{"formula": "Ca₂GaGeN", "sg": "P2₁/m", "xc": "r²SCAN", "average on-site harmonic force constant for calcium [N/m]": 86, "average on-site harmonic force constant for gallium [N/m]": 193, "average on-site harmonic force constant for germanium [N/m]": 119, "average on-site harmonic force constant for nitrogen [N/m]": 153}
{"formula": "La₄O₄Se₂S", "sg": "Amm2", "xc": "r2SCAN + SOC", "relaxation-time-normalized electrical conductivity of the undoped crystal parallel to the a axis at 900 K [×10¹⁸ per Ω m s]": 0.00022, "b-axis electrical conductivity per relaxation time σ/τ of the undoped material at 900 K [×10¹⁸ per Ω m s]": 3.4e-05, "conductivity-to-relaxation-time ratio (undoped, c direction, 900 K) [×10¹⁸ per Ω m s]": 6.2e-06}
{"formula": "Sc₆MgIn", "sg": "P4/mmm", "xc": "r²SCAN", "formation energy [eV/atom]": -0.16}
{"formula": "K₂PaU₂S₆", "sg": "C2/m", "xc": "r2SCAN+rVV10", "cell volume per atom [Å^3/atom]": 28.9}